DFT results

Q: What does r²SCAN give for the 119Sn Mössbauer spectrum of SnCuPd2 in #51?
A: The average isomer shift relative to CaSnO3 or SnO2 is 1.59 mm/s.

Task: estimate the r2SCAN+rVV10 result for WZrSe4 in #160 (m/n superlattice, m = 1, n = 1).
Answer: calculated bandgap 0.00 eV

Task: estimate the r2SCAN+rVV10 result for a neutral H monovacancy (V_H) in C6H8CoO4 in #15 (at (0.23, 0.2, 0.28), Wyckoff 8f, μ_H at the H-rich limit).
Answer: formation energy before geometry optimization 2.34 eV and ΔM_tot -1 μB

Task: estimate the HSE06 result for PtBa2Ge in #38.
Answer: calculated bandgap 0.00 eV

Q: What does HSE06+SOC give for Ag2GeSe2S in Cmc21?
A: The intrinsic thermopower at 600 K is -646 uV/K and the intrinsic thermopower at 900 K is -431 uV/K.

Task: estimate the r²SCAN result for the Ta8Ba7O24(111) surface in #221.
Answer: surface energy γ 1.44 J m⁻²

Task: estimate the DD-PBE0 result for C7H5P in #7.
Answer: calculated bandgap 5.07 eV

Q: What does EAM (force field) give for L12 Co3Ta (+1.6% (111) biaxial strain)?
A: The lowest zone-center optical phonon frequency (negative if imaginary) is 146.4 1/cm.

Q: What does MACE-MPA-0 (machine-learned potential) give for In2Pd in #140?
A: The G_VRH is 25.15 GPa, the VRH Young's modulus is 67.12 GPa, the elastic constant C11 is 104.5 GPa, the elastic constant C12 is 62.39 GPa, the elastic constant C13 is 44.84 GPa and the elastic constant C33 is 97.26 GPa.

Q: What does r2SCAN+rVV10 give for CdCuAgSiTe4 in #82?
A: The shear modulus is 18.6 GPa, the tensile modulus is 49.8 GPa, the Poisson's ratio σ is 0.34, the density is 5.85 g/cm^3, the bulk modulus is 52.2 GPa and the AU is 0.83.

Q: What does TDDFT on the F centre (PBE0, in an embedded cluster) give for MgO in #216?
A: The mean F-center absorption energy (TDDFT) is 4.34 eV, the F-centre excitation energy (lowest band component, TD-DFT) is 4.341 eV and the F-centre absorption band splitting by time-dependent density functional theory is 0.00 eV.

Task: estimate the r²SCAN result for Sn3CuFe2Hf3 in #189.
Answer: magnetic moment 0.00 μB per atom